Task: estimate the r²SCAN result for BiAsO4 [P21/c].
Answer: conduction-band effective mass 0.72 m0

Task: estimate the AMSET without the carriers' screening of phonons (r²SCAN's bands fitted to HSE06's, with spin-orbit coupling) result for Cu<sub>3</sub>La<sub>3</sub>Sb<sub>4</sub> [I-43d, no. 220].
Answer: polar optical phonon (POP) fraction of intrinsic electron scattering at 600 K 98 %, ratio of the maximum n-type power factor along the best axis to the worst-axis power factor at the same carrier concentration (AMSET, 600 K) 1.0, (S²σ)_max along the best-performing axis (n-type, T = 600 K, AMSET) 38.5 μW/(cm K²), electrical conductivity at an electron concentration of 10¹⁹ cm⁻³ and 600 K (AMSET) 364 S/cm and μ<sub>e</sub> (n = 10¹⁹ cm⁻³, 600 K, AMSET) 225 cm²/(V s)

Q: What does SevenNet-0 (machine-learned potential) give for CaAg2Si2 [I4/mmm] (-1.2% biaxial strain in the (100) plane)?
A: The average volume per atom is 19.3 Å3/atom.

Q: What does r²SCAN+D4 give for a (50-1)-oriented C<sub>3</sub>N<sub>3</sub>Cl<sub>3</sub> surface [C2/c, no. 15]?
A: The γ<sub>surf</sub> is 0.14 J m⁻².

Q: What does r²SCAN+rVV10 and r²SCAN give for Bi<sub>4</sub>Th<sub>3</sub> [I-43d, no. 220] (remark: signs depend on the cell's orientation)?
A: The piezoelectric coefficient d<sub>14</sub> is -7.6 pC/N.

Q: What does HSE12 give for ZrGe [Cmcm, no. 63]?
A: The lowest Γ-point phonon frequency excluding acoustic modes (imaginary reported as negative) is 107.1 cm-1.

Q: What does r²SCAN+rVV10 give for TiN(100) (Fm-3m) on ZnSb<sub>2</sub>O<sub>6</sub>(100) (P4<sub>2</sub>/mnm) (remark: this method failed a lab check: work of separation)?
A: The work of separation W<sub>sep</sub> is 2.62 J m⁻².

Task: estimate the B1WC result for Zn<sub>2</sub>Pb<sub>2</sub>S<sub>3</sub>Se [R3m, no. 160].
Answer: calculated band gap 1.37 eV

Q: What does r²SCAN give for Nb<sub>6</sub>Ta<sub>2</sub>Zr [C2/m, no. 12]?
A: The ħω_p is 5.17 eV, the square root of the mean-square Fermi velocity is 3.73 ×10⁵ m/s, the ρλ is 7.64 ×10⁻¹⁶ Ω m², the smallest principal plasma frequency is 5.10 eV, the largest principal value of ω<sub>p</sub> is 5.31 eV and the resistivity–mean free path product along the best axis is 7.36 ×10⁻¹⁶ Ω m².

Q: What does r²SCAN give for Pt<sub>5</sub>Co<sub>3</sub> [Cmmm, no. 65] (nonmagnetic calculation) (remark: doubtful: the reference from which the result counts may be unsound)?
A: The energy relative to the ferromagnetically initialized state is 812.2 meV per Co atom.

Q: What does HSE give for Al<sub>2</sub>InScN<sub>4</sub> [P-4m2, no. 115] (+2.4% equibiaxial strain in (001))?
A: The average volume per atom is 12.7 Å3/atom.

Q: What does r²SCAN give for Zr<sub>5</sub>C<sub>3</sub>As<sub>2</sub> [R-3m, no. 166]?
A: The real part of the dielectric function at 633 nm is 8.8 and the imaginary relative permittivity (2nk) at 633 nm is 17.

Task: estimate the HSE06 with spin–orbit coupling result for electrons in Mg<sub>2</sub>SrBaF<sub>8</sub> [I-4, no. 82].
Answer: Seebeck coefficient at 600 K and a carrier concentration of 1e+18 cm⁻³ -501 μV/K, Seebeck coefficient at 600 K and a carrier concentration of 1e+19 cm⁻³ -305 μV/K and Seebeck coefficient at 600 K and a carrier concentration of 1e+20 cm⁻³ -129 μV/K

Task: estimate the r²SCAN result for NbGe [P2<sub>1</sub>3, no. 198].
Answer: bare Drude plasma energy 3.93 eV, first (lowest) plasmon energy 19.69 eV, α<sub>s</sub> (opaque sample) 47 %, light transmittance τ<sub>v</sub> of a 10 nm layer 24 % and average imaginary part of the interband relative permittivity (800–2500 nm) 31

Task: estimate the r²SCAN result for IrLa<sub>6</sub>O<sub>12</sub> [R-3, no. 148].
Answer: rms vibrational amplitude of lanthanum along a single axis at T = 298 K 0.073 Å, rms vibrational amplitude of iridium along a single axis at T = 298 K 0.060 Å and rms vibrational amplitude of oxygen along a single axis at T = 298 K 0.089 Å

Q: What does r²SCAN give for Al<sub>2</sub>La [Imma, no. 74]?
A: The formation energy from the elements is -0.48 eV per atom.
When Al2La (Fd-3m) is measured, the formation enthalpy is -150.7 kJ/mol.

Task: estimate the r²SCAN+rVV10 result for amorphous Sb23Ag20S50Se7 (remark: a learned potential made the glass; this method failed its lab check; its conductivities tend to be low).
Answer: κ<sub>AF</sub>(100 K) 0.182 W/m·K, κ<sub>AF</sub>(150 K) 0.200 W/m·K, κ<sub>AF</sub>(200 K) 0.208 W/m·K, κ<sub>AF</sub>(250 K) 0.213 W/m·K, κ<sub>AF</sub>(400 K) 0.218 W/m·K and κ<sub>AF</sub>(500 K) 0.220 W/m·K

Task: estimate the r²SCAN result for RhMnLaGe<sub>2</sub> [I-4m2, no. 119] (remark: metallic, and in good metals electrons carry most of the heat).
Answer: B/G 1.76, longitudinal wave speed c<sub>L</sub> 4.93 km s⁻¹, transverse elastic wave velocity v<sub>t</sub> 2.80 km s⁻¹, Debye velocity 3.12 km s⁻¹, Debye characteristic temperature 348 K and amorphous limit of the lattice thermal conductivity 0.83 W/m·K

Task: estimate the WC result for MnRuNiAl [F-43m].
Answer: net spin moment 0.99 Bohr magnetons per atom

Q: What does r²SCAN give for a random alloy of Ge<sub>x</sub>Ir<sub>1−x</sub>O<sub>2</sub> (x = 0.25) [P4<sub>2</sub>/mnm, no. 136]?
A: The average first-neighbour Ge–O interatomic distance is 1.91 Å and the average first-neighbour Ir–O interatomic distance is 1.98 Å.

Q: What does r²SCAN give for SnAlTi<sub>4</sub>C<sub>2</sub> [P-6m2, no. 187]?
A: The ρ<sub>ph</sub>(300 K) in the ab plane is 12.15 μΩ-cm, the phonon-limited resistivity along the c axis at 300 K is 29.76 μΩ-cm, the electron-phonon coupling strength λ is 0.209 and the electronic mean free path at T = 300 K is 11.52 nm.

Task: estimate the r²SCAN result for the (0001) surface of alpha-Si3N4 [P31c] (ending in 3 N over Si3N, from the bulk band edges).
Answer: E<sub>vac</sub> − E<sub>VBM</sub> 6.88 eV

Q: What does r²SCAN give for NiTiZr<sub>2</sub> [P4mm, no. 99]?
A: The absorptive part of the interband relative permittivity at 3 eV is 15 and the absorptive part of the interband relative permittivity at 5 eV is 10.

Task: estimate the SevenNet-l3i5 (machine-learned potential) result for Ti<sub>3</sub>Ta<sub>2</sub>C<sub>2</sub>N<sub>3</sub> [P3m1, no. 156].
Answer: lowest Γ-point phonon frequency excluding acoustic modes (imaginary reported as negative) 52.60 cm-1